First-principles data

According to SevenNet-0 (machine-learned potential), η-MgZn2 in P63/mmc has a cell volume of 201.6 Å³ and a number of atoms in the cell of 12.

According to optB86b-vdW, AgHf2 in No. 139 has a cell volume of 121.1 Å³ and a number of formula units Z of 2.

At the r²SCAN level, δ-MoC shows a cell volume (Z = 4) of 82.88 Å³.

At the r²SCAN+rVV10 level, AuPt2CsS4 in No. 65 shows a cell volume of 443.8 Å³ and a number of formula units Z of 2.

According to r²SCAN, Al3MnGe in No. 8 has a cell volume of 151.9 Å³, a number of formula units Z of 2 and a volume per atom of 15.19 Å³.

According to DFT-LDA, InBaTe2F in No. 123 has a cell volume (5 atoms) of 141.4 Å³.

At the r²SCAN+rVV10 level, Cs3Cd2F7 in P21/m shows a cell volume (Z = 2) of 485.5 Å³.

At the BLYP level, α-Cd3P2 in P42/nmc shows a cell volume of 1057 Å³, a number of atoms in the cell of 40 and a volume per atom of 26.43 Å³.

At the LAK level, NaCl-type UN shows a cell volume of 123.3 Å³ and a number of atoms in the cell of 8.

At the GGA-PBE level, V3TaO8 in No. 65 shows a cell volume (Z = 2) of 252.8 Å³ and a volume per atom of 10.54 Å³.

At the r²SCAN level, CsZnInTe3 in C2/c shows a cell volume of 3720 Å³ and a number of formula units Z of 16.

According to r²SCAN+rVV10, Na12K13Cl25 in No. 12 has a cell volume (100 atoms) of 2640 Å³.

At the GGA-PBE level, Ga3Mn2Hf3 in No. 193 shows a cell volume (16 atoms) of 270.9 Å³ and a volume per atom of 16.93 Å³.

According to PET-MAD-S 1.6 (machine-learned potential), Si5GeN8 in No. 6 has a cell volume of 149.7 Å³ and a number of formula units Z of 1.

According to HSE, TiK2H6 in No. 189 has a cell volume (9 atoms) of 102.5 Å³.

According to r²SCAN, In3AuPt2Sc3 in No. 189 has a cell volume (9 atoms) of 176.4 Å³ and a volume per atom of 19.60 Å³.

At the BLYP level, LaMg2As2 in No. 164 shows a cell volume of 128.2 Å³ and a number of atoms in the cell of 5.

At the PBE+D3(BJ) level, cubic Na2S shows a cell volume of 268.4 Å³ and a number of atoms in the cell of 12.

According to EAM (force field), AuAg3 in Cmcm has a cell volume (Z = 4) of 271.5 Å³ and a volume per atom of 16.97 Å³.

At the DFT-LDA level, BiCuH4 in No. 65 shows a cell volume of 128.0 Å³ and a number of formula units Z of 2.

According to r²SCAN, TlIrKH7 in No. 8 has a cell volume (Z = 2) of 290.2 Å³.

At the r²SCAN level, K3Ag2F6 in I4/mmm shows a cell volume (22 atoms) of 387.0 Å³.

According to HSE, W3Pr2O12 in No. 15 has a cell volume of 1020 Å³, a number of formula units Z of 4 and a volume per atom of 15.00 Å³.

According to r²SCAN, CoMnSi4 in No. 64 has a cell volume (48 atoms) of 596.2 Å³.